Task: estimate the r2SCAN+rVV10 result for C9H13NO5 in No. 2.
Answer: effective mass of electrons 13.00 m_e